First-principles data

* Ba2IrNbO6 (space group Fm-3m): HLE17 (remark: doubtful) electron effective mass 0.39 electron masses
* C22F14 (space group P21/c), -2% biaxial strain in the (010) plane: r2SCAN+rVV10 electron effective mass 1.91 electron masses
* FeGa2O6Sn (space group P1): r2SCAN+U electron effective mass 0.26 electron masses
* B4Ga3LaO12 (space group R32): r²SCAN electron effective mass 1.90 electron masses
* Rb3Y2ScO6 (space group C2/m): r²SCAN electron effective mass 0.62 electron masses
* C22H24CdCl2N8O2S2 (space group P-1): r2SCAN+rVV10 electron effective mass 7.10 electron masses
* S7Sb2Ta2 (space group Imm2): r2SCAN+rVV10 electron effective mass 0.64 electron masses
* CaMgZn2H8 (space group P-3): r²SCAN electron effective mass 1.20 electron masses
* barium triselenide (BaSe3) (space group P21212): r2SCAN+rVV10 electron effective mass 0.32 electron masses
* Ba2ErInS5 (space group Cmc21): r2SCAN+rVV10 electron effective mass 0.35 electron masses
* Br2HgPb (space group R-3m): r2SCAN+rVV10 electron effective mass 0.38 electron masses
* YRhTe (space group F-43m): r²SCAN electron effective mass 0.25 electron masses
* AuCuS (space group Cmcm): r²SCAN electron effective mass 0.31 electron masses
* AgHgCl (space group Pmn21): r2SCAN+rVV10 electron effective mass 0.23 electron masses
* Mg4N2Se (space group Cmcm): PBEsol electron effective mass 0.14 electron masses
* Cl5GaH2 (space group P1): r2SCAN+D3(BJ) electron effective mass 0.86 electron masses
* Hf3ZrS2Se6 (space group Pm), sheet, 1 layer: rVV10 (remark: doubtful) electron effective mass 0.38 electron masses
* ErK3Pr2Te6 (space group C2/m): r2SCAN+rVV10 electron effective mass 0.50 electron masses
* C21H14N4 (space group P-1): r2SCAN+rVV10 electron effective mass 8.10 electron masses
* K4MoNp3O12 (space group Im-3m): r²SCAN electron effective mass 2.30 electron masses
* Al3AsBP3 (space group Pmm2): PBEsol electron effective mass 0.39 electron masses
* Ag2Zn2In2Se3S3 (space group P1): PBEsol (remark: doubtful: the gap is so narrow that the bands may be inverted) electron effective mass 0.07 electron masses
* Ra2CmO4 (space group Pbam): r²SCAN electron effective mass 3.30 electron masses
* Ca2Gd2MnNiO8 (space group Cm): r2SCAN+U electron effective mass 4.30 electron masses